First-principles data

- Cd2MgSe3 (P3m1, #156): PET-OMAD-S (machine-learned potential) unit-cell volume 164.9 Å³, number of formula units Z 1
- RbRu2O4F3 (Cm, #8): r2SCAN+rVV10 volume of the unit cell 279.2 Å³, number of atoms in the cell 20
- Ni8Pd3As4 (Fm-3m): DFT (r2SCAN) unit-cell volume 1483 Å³, number of formula units Z 8
- Al5InN6 (C2/m, #12): PET-OMat-S (machine-learned potential) unit cell volume (Z = 2) 221.3 Å³
- BaGeF (R-3m, #166): DFT (PBEsol) cell volume (hexagonal axes) 418.4 Å³, number of formula units Z 6
- Rh2Pd5Au6Hg2Cd12 (Cmmm): DFT (r2SCAN) cell volume (Z = 2) 972.0 Å³, volume per atom 18.00 Å³
- Ti2IrCo2PtAl2 (P-4m2, #115): DFT (PBEsol) conventional cell volume (8 atoms) 107.0 Å³, volume per atom 13.38 Å³
- SnNbSe2 (P-6m2): r2SCAN+rVV10 conventional cell volume (Z = 1) 89.32 Å³, volume per atom 22.33 Å³
- Sr7PbTa32O88 (P312, #149): DFT (r2SCAN) volume of the unit cell 1681 Å³, number of formula units Z 1
- ThInPo (P4/nmm, #129): DFT (r2SCAN) unit cell volume 187.7 Å³, number of atoms in the cell 6
- GdSmB12 (P4/mmm, #123): PBE+U volume of the conventional unit cell (Z = 1) 139.3 Å³
- La2NiSnO6 (P21/c, #14): DFT (PBE) unit-cell volume (Z = 2) 265.5 Å³, volume per atom 13.27 Å³